{"compound": "dhcp La", "space_group": "P6₃/mmc", "method": "r2SCAN meta-GGA", "interband imaginary permittivity ε″ at 3 eV": 7.9, "interband imaginary permittivity ε″ at 5 eV": 2.3}